First-principles data

PBEsol+DMFT gives WV3N4 (space group Pmm2) an electronic specific-heat coefficient γ of 7.672 mJ/(mol K²).
DFT-r2SCAN gives Sc3Pd4Ge2Si2 (space group Immm) a ΔE_hull of 0.0 meV atom⁻¹, a cohesive energy of 5.08 eV/atom, a Fermi-level density of states of 0.41 per eV per atom, a bare electronic specific heat coefficient γ of 10.6 mJ/(mol K²) and a D_calc of 6.95 g/cc.
r2SCAN+U gives MnAl2O4 (space group Imma) a phonon contribution to the entropy (T = 50 K) of 2.1 J/(mol K), a phonon contribution to the entropy (T = 100 K) of 14.7 J/(mol K), a phonon contribution to the entropy (T = 200 K) of 55.3 J/(mol K), a phonon contribution to the entropy (T = 298 K) of 98.0 J/(mol K), a phonon contribution to the entropy (T = 600 K) of 198.1 J/(mol K) and a phonon contribution to the entropy (T = 1000 K) of 281.4 J/(mol K). When MnAl2O4 (cubic, Fd-3m) is measured, the standard entropy is 103.8 J/(mol K) (298 K).
DFT-r2SCAN gives SrRh2SnBi (space group P4/nmm) a ΔE_hull of 56 meV atom⁻¹, a cohesive energy of 4.22 eV/atom, a Fermi-level density of states of 0.67 per eV per atom, a bare electronic specific heat coefficient γ of 7.90 mJ/(mol K²), a D_calc of 8.99 g/cc and a SOC-corrected formation energy of -0.547 eV/atom.
DFT-r2SCAN gives CoGe3 (space group Cmce) a ΔE_hull of 140 meV atom⁻¹, a cohesive energy of 4.00 eV/atom, a Fermi-level density of states of 0.39 per eV per atom, a bare electronic specific heat coefficient γ of 3.68 mJ/(mol K²) and a D_calc of 7.41 g/cc.
PBEsol+DMFT predicts that HfTi2C2 (space group P3m1) has an electronic specific-heat coefficient γ of 3.795 mJ/(mol K²).
r2SCAN+rVV10 predicts that K3CdO (space group Cm) has a ΔE_hull of 91 meV atom⁻¹, a cohesive energy of 2.05 eV/atom, a Fermi-level density of states of 0.28 per eV per atom, a bare electronic specific heat coefficient γ of 3.25 mJ/(mol K²) and a D_calc of 2.51 g/cc.
a learned potential, harmonic, on a structure that the potential relaxed and DFT didn't gives Rb11Ag3O5 (space group R3m) an ω_upper/ω_lower of the lowest phonon gap (MLIP, 1 if none) of 1, an EZP (ML potential) of 21.9 meV atom⁻¹ and a vibrational entropy at 298 K from a machine-learning potential of 840 J/(mol K).
DFT-r2SCAN gives BaPd2Sb2 (space group P4/nmm) a ΔE_hull of 0.0 meV atom⁻¹, a cohesive energy of 3.93 eV/atom, a Fermi-level density of states of 0.51 per eV per atom, a bare electronic specific heat coefficient γ of 6.00 mJ/(mol K²), a D_calc of 8.03 g/cc and a SOC-corrected formation energy of -0.862 eV/atom.
DFT-r2SCAN gives Fe6Ga5 (space group C2/m) a phonon contribution to the entropy (T = 50 K) of 29 J/(mol K), a phonon contribution to the entropy (T = 100 K) of 107 J/(mol K), a phonon contribution to the entropy (T = 200 K) of 249 J/(mol K), a phonon contribution to the entropy (T = 298 K) of 348 J/(mol K), a phonon contribution to the entropy (T = 600 K) of 532 J/(mol K) and a phonon contribution to the entropy (T = 1000 K) of 671 J/(mol K).
DFT-r2SCAN gives Cu4PtO5 (space group P2/m) a phonon contribution to the entropy (T = 50 K) of 14 J/(mol K), a phonon contribution to the entropy (T = 100 K) of 54 J/(mol K), a phonon contribution to the entropy (T = 200 K) of 136 J/(mol K), a phonon contribution to the entropy (T = 298 K) of 207 J/(mol K), a phonon contribution to the entropy (T = 600 K) of 359 J/(mol K) and a phonon contribution to the entropy (T = 1000 K) of 481 J/(mol K).
PBEsol+DMFT gives TiV2CN2 (space group P3m1) an electronic specific-heat coefficient γ of 17.058 mJ/(mol K²).